## α-RuP₄ (space group No. 14)
DFT (r2SCAN) results
static dielectric constant: 19.7

## Y₂NiPtO₆ (space group No. 14)
r²SCAN+U and HSE06 results
static dielectric constant: 14.8

## Li₂SnF₆ (space group No. 150)
DFT (PBEsol) results
static dielectric constant: 7.6

## KTbO₂ (space group No. 166)
r²SCANh results
static dielectric constant: 13.5

## BaNi₂Sn₂O₇ (space group No. 139)
r²SCAN+U and HSE06 results
static dielectric constant: 14.8

## Rb₂K₂SeS (space group No. 31)
DFT (r2SCAN) results
static dielectric constant: 8.0

## Na2SrPbI6 (space group R3)
DFT (r2SCAN) results
static dielectric constant: 9.1

## Sr₂Ca₂SbBiO (space group No. 107), -1% strain applied along the [001] axis
DFT (r2SCAN) results
remark: doubtful
static dielectric constant: 18.0

## Sr2FeO3 (space group Immm)
r²SCAN+U and HSE06 results
static dielectric constant: 13.8

## NaCd₂ScSe₃S (space group No. 8)
DFT (PBEsol) results
static dielectric constant: 9.3

## Rb3SiF7 (space group P4/mbm)
DFT (r2SCAN) results
static dielectric constant: 6.7

## scheelite-type NaO₄I, biaxially strained by -1% in the (001) plane
DFT (PBEsol) results
static dielectric constant: 9.2
lab value: unstrained NaO4I (scheelite structure, I41/a): static permittivity = 6.3 (polycrystal, 298 K)

## SrSnO₃ (space group No. 74)
DFT (PBEsol) results
static dielectric constant: 19.5
lab value: SrSnO3 (perovskite, Pnma): static permittivity = 18 (ceramic, 293 K, at 1 MHz)

## β-Zn₃As₂O₆
DFT (r2SCAN) results
static dielectric constant: 7.2

## CaAlSiN3 (space group P21)
DFT (r2SCAN) results
static dielectric constant: 10.6

## layered perovskite La₂Ti₂O₇ (space group No. 4)
r²SCANh results
static dielectric constant: 57.6
lab value: static permittivity = 50 (ceramic)